Calculated properties

orthorhombic Ti5VRh6 (space group Immm, no. 71) by r²SCAN → net moment 0.00 μB/formula unit
orthorhombic NbGe2 (space group Pnma, no. 62) by r²SCAN → net moment 0.00 μB/formula unit
hexagonal Sc2AlB6 (space group P6/mmm, no. 191) by r²SCAN → net moment 0.00 μB/formula unit
trigonal Tl2SnF6 (space group P-3m1, no. 164) by r²SCAN → net moment 0.00 μB/formula unit
cubic InNbO3 (space group Fd-3m, no. 227) by r²SCAN → net moment 0.00 μB/formula unit
rhombohedral InSnF3 (space group R-3, no. 148) by optB86b-vdW → net moment 0.00 μB/formula unit
Sc5HfN5 (space group C2/m) by r²SCAN → net moment 0.00 μB/formula unit
trigonal Y2WO6 (space group P321, no. 150) by r²SCAN → net moment 0.00 μB/formula unit
orthorhombic TlInS2 (space group Cmc2_1, no. 36) by r2SCANh → net moment 0.00 μB/formula unit
orthorhombic Fe2Pt (space group Pnma, no. 62) by r²SCAN → net moment 6.34 μB/formula unit
orthorhombic Ca2Cu2Ag (space group Cmmm, no. 65) by r²SCAN → net moment 0.00 μB/formula unit
Cs2Cr2Te3 (space group P-1) by r²SCAN (remark: the magnetic order is undecided) → net moment 2.00 μB/formula unit
CdFe(SO4)2 (space group C2/m) by r2SCAN+U → net moment 0.00 μB/formula unit
cubic perovskite SrFeO3 (space group Pm-3m, no. 221) by r²SCAN → net moment 4.0 μB/formula unit
tetragonal BaInSn2 (space group P4/mmm, no. 123) by r²SCAN → net moment 0.00 μB/formula unit
tetragonal Ca4Sc2Mn2O11 (space group P4/mmm, no. 123) by PBE (remark: not the ground state) → net moment 6.00 μB/formula unit
monoclinic LaNiZn (space group C2/m, no. 12) by r²SCAN → net moment 0.00 μB/formula unit
SiAs2O5 (space group P-421m) by PBE → net moment 0.00 μB/formula unit
orthorhombic WCo5 (space group Cmmm, no. 65) by r²SCAN (remark: another spin order may be lower) → net moment 5.63 μB/formula unit
monoclinic CePSe (space group C2/m, no. 12) by r²SCAN → net moment 1.00 μB/formula unit
monoclinic Ge2Br3Cl (space group P2_1, no. 4) by optB86b-vdW → net moment 0.00 μB/formula unit
trigonal Zr2O (space group P-3m1, no. 164) by r²SCAN → net moment 0.00 μB/formula unit
monoclinic Ti3SnO8 (space group P2, no. 3) by r2SCAN+U → net moment 0.00 μB/formula unit
monoclinic MnPdGe2 (space group P2_1/c, no. 14) by r²SCAN (remark: the magnetic order is undecided) → net moment 0.00 μB/formula unit